Simulation summary

| formula | symmetry | case | theory | remark | result | experiment |
|---|---|---|---|---|---|---|
| Gd3Ga5O12 | Ia-3d | - | DFT (PBEsol) | - | rigidity modulus μ of the isotropic aggregate 80.5 GPa; effective isotropic Young modulus Y 208 GPa; isotropic Poisson ratio ν 0.292; c11 269 GPa; c12 116 GPa; c13 116 GPa | shear modulus = 88.3 GPa (garnet, 298 K, Hill average of single-crystal stiffnesses), Young's modulus = 226.2 GPa (garnet, 298 K, Hill average of single-crystal stiffnesses), Poisson's ratio = 0.28 (garnet, single crystal), C11 = 285.9 GPa (garnet, single crystal, 293 K, sample labelled [110]), C12 = 114.9 GPa (garnet, single crystal, 293 K, sample labelled [110]) |
| Zr3Pd2CuZn3 | P-62m | - | DFT (r2SCAN) | - | optical absorption per unit volume of a small spherical particle in water between 400 and 700 nm 16 μm²/μm³; optical absorption per unit volume of a small spherical particle in water between 700 and 1350 nm 4.4 μm²/μm³ | - |
| Hg2CdTeSe2 | I-4m2 | - | r2SCAN+rVV10 | - | mass density 7.22 g cm⁻³; energy relative to competing phases 21 meV per atom; atomisation energy per atom 2.15 eV/atom | - |
| NaLiLa2Ti4O12 | P1 | - | DFT (r2SCAN) | - | mean Bader charge on sodium atoms 0.89 e; mean Bader charge on lithium atoms 0.92 e; mean Bader charge on lanthanum atoms 2.16 e; mean Bader charge on titanium atoms 2.32 e; mean Bader charge on oxygen atoms -1.29 e | - |
| YAG (Y3Al5O12) | - | - | r2SCAN+U ΔSCF, scaled to measurement | - | estimated energy of the first Ce³⁺ 4f–5d absorption band 2.67 eV | - |
| RbGdBeTe3 | Cmcm | - | r2SCAN+rVV10 | - | ΔHf -1.2 eV/atom | - |
| glassy O-Al-Mg (28.6 at.% Al and 14.3 at.% Mg, balance O) | - | Si_Al, site-averaged | hybrid DFT (HSE06) | this method failed its lab check; a learned potential made the glass; only 2 of 6 sites gave a value | effective correlation energy U for charge state 0 -0.91 eV | - |
| Mg2SnZnO4 | Pmm2 | Au_Zn, on 1 of 4 sublattice sites | HSE06+D3(BJ) | doubtful: it includes the strain energy of another functional's geometry | energy of substitution 2.1 eV | - |
| VAsO5 | P1 | (011) surface | DFT (r2SCAN) | - | surface energy σ 0.4 J m-2 | - |
| NbFeIrNi | Pmmm | -4.5% biaxial strain in the (001) plane, other dimensions held | DFT (PBEsol) | - | mean nearest-neighbour (NN) spacing 2.503 Å; shortest Ni nearest-neighbour distance 2.503 Å; longest Ni bond length in the first coordination shell 2.594 Å | - |
| Ba3Ag2As4 | C2/m | - | r2SCAN+rVV10 | - | orbital-resolved DOS at EF for Ba 5d (eV⁻¹ per Ba atom) 0.049; orbital-resolved DOS at EF for Ag 4d (eV⁻¹ per Ag atom) 0.024; orbital-resolved DOS at EF for As 4s (eV⁻¹ per As atom) 0.011; orbital-resolved DOS at EF for As 4p (eV⁻¹ per As atom) 0.14 | - |
| Sc2Ni2In | P4/mbm | - | DFT (r2SCAN) | - | shear modulus of elasticity 46.1 GPa; Young's modulus E 121 GPa; Poisson ratio (ν) 0.31; mass density 6.33 g cm⁻³; bulk modulus (K) 106 GPa; universal anisotropy index A^U 0.11 | - |
| Ni2As2O7 | C2/m | P = 15 GPa | DFT-LDA | - | largest local spin magnetic moment μ_spin 1.570 μ_B | - |
| YSnSi | Cmcm | element: Sn | r2SCAN, harmonic | - | min. optical phonon freq. at Γ (DFT-r2SCAN, neg. if imag.) 57 1/cm; r2SCAN wavenumber of the highest optical mode at Γ excluding the non-analytical term 363 1/cm; lowest r2SCAN vibrational frequency among modes that double the unit cell (negative for an imaginary mode) 41 1/cm; largest imaginary phonon frequency (r2SCAN, given as negative, 0 if none) 0 1/cm; phonon cutoff frequency from r2SCAN 363 1/cm; average phonon frequency ⟨ω⟩ calculated with r2SCAN 165 1/cm | - |
| C12H9BrClN3O4 | P-1 | - | r2SCAN+rVV10 | - | hull distance 363 meV per atom; atomisation energy per atom 4.94 eV/atom; mass density 1.88 g cm⁻³ | - |
| ThCu2In | P63/mmc | - | DFT (r2SCAN) | - | shortest Cu–Cu bond length 2.62 Å; Cu–In nearest-neighbor distance 2.80 Å; Th–Cu nearest-neighbor distance 2.97 Å | - |